First-principles data

* BaZnSiO4 in P6_3, electron transport: HSE06+SOC S (600 K, doping 1e+18 cm⁻³) -485 μV K⁻¹, S (600 K, doping 1e+19 cm⁻³) -291 μV K⁻¹, S (600 K, doping 1e+20 cm⁻³) -124 μV K⁻¹
* Co4RuGa5 in P4/mmm: r²SCAN bulk modulus B 179 GPa
* Li2HfF6 in P312: HSE06+BSE ground-state direct-exciton binding energy 3.005 eV, spectral position of the lowest-energy bright exciton 6.980 eV, refractive index at 589 nm including excitonic effects 1.543
* Ti3WPd2 in Cmmm, at 4.5 GPa: HSE12s+SOC calculated band gap 0.00 eV
* CdAs2 in I4122: PBEsol+D3(BJ) (remark: doubtful: it includes the strain energy of another functional's geometry) formation energy 0.05 eV/atom [observed: formation enthalpy = -17.6 kJ/mol, or -0.0608 eV/atom (298.15 K)]
* Mg6CuAg in I4/mmm: MN12-L density of electronic states g(E) within roughly 0.2 eV on either side of the Fermi level 0.327 states/eV per atom
* Cs2Te2 in Pbam, Te-site Sb: r2SCAN+rVV10 with HSE06 band edges (+/0) defect level above the top of the valence band 0.05 eV, donor ionization energy (+/0) 1.78 eV, acceptor ionization energy (0/-) 0.90 eV, (0/-) defect level below the bottom of the conduction band 0.93 eV
* Sc2AlHg in Fm-3m: r²SCAN density of electronic states g(E) within roughly 0.2 eV on either side of the Fermi level 0.743 states/eV per atom, ⟨v_F⟩ 3.173 10⁵ m/s
* Na3Tm2SbTe6 in C2/m: r2SCAN+rVV10 formation energy -1.20 eV/atom
* Ba2Mg3In5 in Ibam: r²SCAN principal EFG component V_zz at the Ba site 2.73 ×10²¹ V/m², η_Q(Ba) 0.28, Ba NQCC (absolute value) 15.6 MHz, highest pure quadrupole resonance frequency of barium 7.89 MHz
* CuIrTeO6 in P-31c: r²SCAN magnitude of m_s(Cu) with SOC 0.62 μB, magnitude of m_s(Ir) with SOC 0.44 μB, net spin moment with SOC 1.80 μB per formula unit
* TaAu in P4/nmm, 4 + 4 superlattice: LDA volume per atom 16.8 Å^3/atom
* Cu2InGaTe4 in I-42m: r2SCAN+rVV10 energy above the convex hull 4 meV/atom, atomisation energy per atom 3.32 eV/atom, theoretical density 6.03 g/cc, SOC-corrected formation energy -0.314 eV/atom
* Fe9AsTe7 in P4mm: r²SCAN net spin moment 0.00 μB/atom
* Sr2PdPtAs2 in Pc: rSCAN (remark: doubtful: it includes the strain energy of another functional's geometry) SrPtAs–SrPdAs mixing energy (I41md endmembers as reference) -2.310 meV/atom
* tetragonal CHN, at 1.5 GPa: rVV10 calculated lowest direct band-gap energy E_dir 5.993 eV